Computed values

| compound | symmetry | functional | result |
|---|---|---|---|
| Be2B | I4/mcm | DFT-r2SCAN | cell volume 86.04 Å³; number of atoms in the cell 12; volume per atom 7.170 Å³ |
| AlOZr3 | Cmcm, no. 63 | r2SCAN+rVV10 | cell volume (20 atoms) 342.4 Å³ |
| BaGeS2 | Pm, no. 6 | DFT-PBEsol | cell volume (Z = 1) 101.0 Å³; volume per atom 25.24 Å³ |
| CdHgSSe | P63mc, no. 186 | DFT-HSE06 | cell volume 219.5 Å³; number of formula units Z 2 |
| Ga2P2Ti5 | Cmce, no. 64 | DFT-r2SCAN | cell volume 556.2 Å³; number of formula units Z 4; volume per atom 15.45 Å³ |
| Ti2TaRu3 | Cmmm | DFT-PBEsol | cell volume (Z = 2) 175.0 Å³ |
| In | R-3m, no. 166 | LAK | cell volume (hexagonal axes) 90.35 Å³; number of atoms in the cell 3 |
| AsB3Ga3N5 | P3m1, no. 156 | PBE+D3(BJ) | cell volume 119.4 Å³; number of atoms in the cell 12 |
| AlGaP2 | P-4m2, no. 115 | MACE-MPA-0 (machine-learned potential) | cell volume 83.28 Å³; number of formula units Z 1 |
| Ag11CuF72V12 | C2/m, no. 12 | DFT-r2SCAN | cell volume (192 atoms) 2834 Å³ |
| AgKSe | P63/mmc, no. 194 | PET-MAD-S 1.6 (machine-learned potential) | cell volume 164.9 Å³; number of formula units Z 2 |
| AlZr3 | Pm-3m, no. 221 | optB88-vdW | cell volume (Z = 1) 83.44 Å³ |
| YSc2As3 | I4/mmm | vdW-DF-cx | cell volume (12 atoms) 258.3 Å³ |
| HNaO | I4/m, no. 87 | DFT-PBE | cell volume 353.0 Å³; number of formula units Z 8 |
| Fe3H20Mg5 | I-4, no. 82 | DFT-r2SCAN | cell volume (56 atoms) 393.1 Å³ |
| F5ORb2V | I4mm, no. 107 | DFT-r2SCAN | cell volume 310.3 Å³; number of formula units Z 2 |